First-principles data

[r2SCAN] K4HfO4 in P-1: CBM effective mass = 0.54 mₑ
[r²SCAN+rVV10] K3Ag3P2 in R-3m: CBM effective mass = 0.32 mₑ